Calculated properties

Formula; Symmetry; Theory; Result
Y₃Ag₄ScS₈; R3̄m; r²SCAN+rVV10; "hole mass (in the ab plane) 0.75 m_e; hole mass (along c) 0.65 m_e"
CeY₂I₆; C2/m; r²SCAN+rVV10; "hole mass (along b) 4.5 m_e; hole mass (along c) 38 m_e"
C₁₀H₈N₂O₅; Ima2; r²SCAN+rVV10; "hole mass (along a) 1.5 m_e; hole mass (along b) 2.1 m_e"
Ca₃PuO₆; R3̄; r²SCAN; "hole mass (in the ab plane) 20 m_e; hole mass (along c) 23 m_e"
K2SrNpTe4; P2/m; r²SCAN+rVV10; "hole mass (along a) 0.41 m_e; hole mass (along b) 2.9 m_e"
Mg3MnO2(BO3)2; C2/m; r²SCAN+U; "hole mass (at 13° from a) 0.94 m_e; hole mass (at 13° from the normal to the ab plane) 1.4 m_e; hole mass (along b) 3.0 m_e"
BaHfTe₃; Pnma; r²SCAN+rVV10; "hole mass (along b) 0.46 m_e; hole mass (along a) 0.54 m_e; hole mass (along c) 1.4 m_e"
Cs₂PbNpS₄; P2/m; r²SCAN+rVV10; "hole mass (at 2° from a) 0.47 m_e; hole mass (along b) 1.1 m_e; hole mass (at 2° from the normal to the ab plane) 2.2 m_e"
Sr₃UN₄; P2/c; r²SCAN; "hole mass (at 3° from [101]) 1.4 m_e; hole mass (along b) 1.5 m_e; hole mass (at 2° from [10−1]) 6.8 m_e"
WMo2S6; P3m1; r²SCAN+rVV10; "hole mass (in the ab plane) 0.78 m_e; hole mass (along c) 1.2 m_e"
SrSO₄; I4₁/a; r²SCAN; "hole mass (in the ab plane) 4.2 m_e; hole mass (along c) 4.7 m_e"
Cs₂RbEuCl₆; R3̄m; r²SCAN+rVV10; "hole mass (in the ab plane) 3.3 m_e; hole mass (along c) 16 m_e"